* NiLi2CuO4 in P2/m: BEEF-vdW (remark: another spin order may be lower) magnetic moment per formula unit 2.32 μB
* Mn4Fe in I4/m: PBEsol (remark: other calculations of this phase find no net moment) magnetic moment per formula unit 5.44 μB
* TlSr2MoReTcO12 in C2/c: r2SCAN (remark: the magnetic order is undecided) magnetic moment per formula unit 1.00 μB
* Ti4CO in Imma: r2SCAN (remark: the magnetic order is undecided) magnetic moment per formula unit 0.77 μB
* Co1 La2 Mn1 Pb2 in P4̄m2: r2SCAN (remark: another spin order may be lower) magnetic moment per formula unit 5.90 μB
* KAuPo in I-4m2: r²SCAN+rVV10 magnetic moment per formula unit 0.00 μB
* O6 Sc3 V1 in R3̄: r²SCAN+U (remark: the magnetic order is undecided) magnetic moment per formula unit 2.0 μB
* FeCo2NiPd in P-1: PBEsol (remark: another spin order may be lower) magnetic moment per formula unit 6.90 μB